Computed values

* hexagonal tantalum niobium aluminum boride TaNb2AlB8 (P6/mmm): AM05 volume of the unit cell 107.8 Å³, number of formula units Z 1
* Sc2CuAu (P4/mmm): DFT (r2SCAN) volume of the unit cell (4 atoms) 73.32 Å³, volume per atom 18.33 Å³
* tetragonal rhodium palladium phosphide RhPdP (P4/nmm): DFT (PBEsol) volume of the unit cell (Z = 2) 84.23 Å³
* monoclinic niobium palladium selenide Nb2PdSe4 (C2/m): hybrid DFT (HSE06) volume of the unit cell 278.0 Å³, number of atoms in the cell 14, volume per atom 19.86 Å³
* tetragonal magnesium carbide MgC2 (P42/mnm): rVV10 volume of the unit cell 77.67 Å³, number of atoms in the cell 6
* rhombohedral ordered GaP0.6As0.4 (R3m): PET-OMat-S (machine-learned potential) volume of the unit cell (hexagonal axes, 30 atoms) 660.0 Å³
* pašavaite (Pb2Pd3Te2): r2SCAN+rVV10 volume of the unit cell (14 atoms) 330.7 Å³, volume per atom 23.62 Å³
* cubic AuGa7 intermetallic (Fm-3m): HSE12 volume of the unit cell 574.8 Å³, number of atoms in the cell 32